[r2SCAN meta-GGA] Ho5S7 [C2/m, monoclinic]: superconducting temperature at other mu star without 4f moments (0.10) = 0.00 K, superconducting temperature at other mu star without 4f moments (0.16) = 0.00 K
[r2SCAN meta-GGA] HoAu2 [I4/mmm, tetragonal]: superconducting temperature at other mu star without 4f moments (0.10) = 0.00 K, superconducting temperature at other mu star without 4f moments (0.16) = 0.00 K